First-principles data

NbSi (Cmmm) was studied in r2SCAN, where its cell volume equals 62.71 Å³ and its number of formula units Z equals 2.